Simulation summary

According to r2SCAN+rVV10 with HSE06 band edges, PdSe2 on WSe2 (remark: this method failed a lab check: barrier for holes) has a valence band offset of WSe2 with respect to PdSe2 of 0.686 eV.
According to r2SCAN+rVV10 with HSE06 band edges, PtO2 on GaSe (remark: this method failed a lab check: barrier for holes) has a valence band offset of GaSe with respect to PtO2 of 1.79 eV.